DFT results

Formula, Space group, Theory, Cell volume V (Z = 1) [Å³]
Mg3Hf2O7, P-1, HSEsol, 149.6